Computed values

U5N6S4 (space group No. 139)
functional: r²SCAN
unit cell volume: 453.6 Å³
number of atoms in the cell: 30